DFT results

Formula; Space group; Method; Result
Ba1 Sn12 Zn4; Im-3, no. 204; r2SCAN meta-GGA; "Zn–Sn nearest-neighbor distance 2.75 Å; Ba–Sn nearest-neighbor distance 3.71 Å"
Al5 Ga7; C2/m, no. 12; r2SCAN meta-GGA; "Ga–Al nearest-neighbor distance 2.79 Å; Ga–Ga nearest-neighbor distance 2.82 Å"
Co1 Se4 Ta1; Pmn2_1, no. 31; r2SCAN+rVV10; "Co–Se nearest-neighbor distance 2.36 Å; Ta–Se nearest-neighbor distance 2.42 Å"
Cl6 K2 Na1 Ru1; C2/m, no. 12; r2SCAN+rVV10; "Ru–Cl nearest-neighbor distance 2.37 Å; Na–Cl nearest-neighbor distance 2.67 Å; K–Cl nearest-neighbor distance 3.10 Å"
Ba1 F4 O1 V1; Pca2_1, no. 29; r2SCAN+U; "V–O nearest-neighbor distance 1.71 Å; V–F nearest-neighbor distance 1.86 Å; Ba–F nearest-neighbor distance 2.66 Å"
Pd1 Pt1 Ti1 Zn1; F-43m, no. 216; r2SCAN meta-GGA; "Pd–Zn nearest-neighbor distance 2.68 Å; Ti–Pt nearest-neighbor distance 2.68 Å"
F6 Fr2 Mo1; I4/mmm, no. 139; r2SCAN+U; "Mo–F nearest-neighbor distance 1.94 Å; Fr–F nearest-neighbor distance 3.25 Å"
Ni1 Sc3 Sn2; Pnma, no. 62; r2SCAN meta-GGA; "Ni–Sn nearest-neighbor distance 2.60 Å; Sc–Ni nearest-neighbor distance 2.73 Å"
Ba1 In1 Na1 Se3; Cmcm, no. 63; r2SCAN+rVV10; "In–Se nearest-neighbor distance 2.54 Å; Na–Se nearest-neighbor distance 2.92 Å; Ba–Se nearest-neighbor distance 3.33 Å"
ZrAuAl2; Cmcm; r2SCAN meta-GGA; "Au–Al nearest-neighbor distance 2.59 Å; Zr–Au nearest-neighbor distance 2.96 Å"
AgBi3O6; P21/c; r2SCAN meta-GGA; "Bi–O nearest-neighbor distance 2.11 Å; Ag–O nearest-neighbor distance 2.34 Å"
Al3 Ni6 Si1; P2_1/m, no. 11; r2SCAN meta-GGA; "Ni–Si nearest-neighbor distance 2.25 Å; Ni–Al nearest-neighbor distance 2.38 Å; Ni–Ni nearest-neighbor distance 2.43 Å"
Co1 Cu1 Mg6 O8; P4/mmm, no. 123; r2SCAN+U; "Mg–O nearest-neighbor distance 2.08 Å; Cu–O nearest-neighbor distance 2.09 Å; Co–O nearest-neighbor distance 2.11 Å"
Ti3V3Pt2; R32; r2SCAN meta-GGA; "Ti–V nearest-neighbor distance 2.45 Å; V–Pt nearest-neighbor distance 2.73 Å"
Ca1 P1 Pt1; I4_1md, no. 109; r2SCAN meta-GGA; "Pt–P nearest-neighbor distance 2.35 Å; Ca–P nearest-neighbor distance 3.09 Å"
NaAgFeCl5; C2/c; r2SCAN+U+rVV10; "Fe–Cl nearest-neighbor distance 2.19 Å; Ag–Cl nearest-neighbor distance 2.42 Å; Na–Cl nearest-neighbor distance 2.62 Å"